Computed values

Within r2SCAN meta-GGA, a random alloy of Gd0.625Y0.375NbO4 [C2/c] is found to have an avg. NN spacing (Gd–O) of 2.39 Å and an avg. NN spacing (Y–O) of 2.37 Å.